DFT results

## Ti3Fe2Co2Sn (R-3m, No. 166), double counting: fixed, kelvin: 600
PBEsol+DMFT at 600 K with a fixed double counting, paramagnetic results
DMFT mass enhancement 1/Z: 1.7
γ_DMFT per f.u.: 29.3 mJ/(mol K²)
largest dynamically screened local magnetic moment along a single axis in the paramagnetic phase (DMFT): 0.4 μB
largest instantaneous local magnetic moment along one axis from DMFT: 1.69 μB

## Cu(AsF6)F (Imma, No. 74), u: 1.0, j: 0.1, double counting: following, kelvin: 600
PBEsol+DMFT at 600 K with U = 1 eV, J = 0.1 eV and no U on the anions, paramagnetic results
DMFT mass enhancement 1/Z: 1.2
γ_DMFT per f.u.: 5.1 mJ/(mol K²)
largest dynamically screened local magnetic moment along a single axis in the paramagnetic phase (DMFT): 0.3 μB
largest instantaneous local magnetic moment along one axis from DMFT: 0.75 μB

## BaMnN2 (Cmce)
PBEsol+DMFT at 600 K, paramagnetic results
DMFT mass enhancement 1/Z: 1.8
γ_DMFT per f.u.: 16.3 mJ/(mol K²)
largest instantaneous local magnetic moment along one axis from DMFT: 2.11 μB
largest dynamically screened local magnetic moment along a single axis in the paramagnetic phase (DMFT): 0.8 μB
paramagnetic DMFT band gap: 0.0 eV

## KY2Ti2O5S2 (P4/mmm, No. 123)
PBEsol+DMFT at 600 K, paramagnetic results
DMFT mass enhancement 1/Z: 1.7
γ_DMFT per f.u.: 29.9 mJ/(mol K²)
largest instantaneous local magnetic moment along one axis from DMFT: 1.26 μB
largest dynamically screened local magnetic moment along a single axis in the paramagnetic phase (DMFT): 0.3 μB
paramagnetic DMFT band gap: 0.0 eV